DFT results

Ca4 Sn1 Te5 (space group C2/m), carriers: holes, per-atom: 0.1
functional: r2SCAN
r2SCAN-calculated critical temperature for superconductivity at a hole doping level of 0.1 per atom: 8.8 K
superconducting critical temperature Tc at a hole doping of 0.1 per atom (anisotropic theory, r2SCAN): 8.9 K
e-ph coupling parameter for 0.1 doped holes per atom using the r²SCAN functional: 1.48
Allen–Dynes log-average phonon frequency (0.1 holes/atom, r2SCAN): 6.3 meV